First-principles data

According to PBEsol+DMFT, NiYP2(100) (No. 119) (5.7 Å film) has a linear specific heat coefficient γ of 8.692 mJ/(mol K²). According to PBEsol+DMFT, Al4Ni2CoZr (No. 123) has a linear specific heat coefficient γ of 13.688 mJ/(mol K²). According to PBEsol+DMFT, MnIr3 (Pm-3m) has a linear specific heat coefficient γ of 24.692 mJ/(mol K²). According to PBEsol+DMFT, rhombohedral divanadium trioxide (V2O3) has a linear specific heat coefficient γ of 79.20 mJ/(mol K²). According to PBEsol+DMFT, Nb2CuSn (P4/mmm) has a linear specific heat coefficient γ of 4.552 mJ/(mol K²). According to PBEsol+DMFT, Pt2SnV2Se10 (No. 8) has a linear specific heat coefficient γ of 70.53 mJ/(mol K²). At the PBEsol+DMFT level, RuZr6Te2 (No. 189) shows a linear specific heat coefficient γ of 15.489 mJ/(mol K²). At the PBEsol+DMFT level, the (100) surface of FeB (Cmcm) (4.2 Å film) shows a linear specific heat coefficient γ of 18.340 mJ/(mol K²).